Calculated properties

Boltzmann equation in r2SCAN+rVV10 run on chalcopyrite-type ZGP finished: share of the lattice thermal conductivity that is tunnelling between modes at 300 K by the Boltzmann equation in r2SCAN = 0.48 %, ratio of the best direction's lattice thermal conductivity to the worst's at 300 K by the Boltzmann equation in r2SCAN = 1.04, lattice thermal conductivity in its worst direction at 300 K by the Boltzmann equation in r2SCAN = 42.35 W/(m K), mean width of the phonons, as a share of their frequency, at 300 K by the Boltzmann equation in r2SCAN = 0.66 %, mean lattice thermal conductivity in r2SCAN with dispersion forces at 300 K = 43.6 W/(m K); vs experiment: thermal conductivity 0.35 W/(cm K) (chalcopyrite, single crystal)
r2SCAN+rVV10 run on MgMo3S4 (space group P-1, triclinic) finished: volume = 18.2 Å³ per atom
r²SCAN run on Ag2GaBO4 (space group I-4, tetragonal) finished: nearest neighbours (B–O) = 1.49 Å, nearest neighbours (Ga–O) = 1.85 Å, nearest neighbours (Ag–O) = 2.35 Å
r²SCAN run on AgGaGeS4 (AGGS) (space group P1, triclinic) finished: bulk modulus = 34 GPa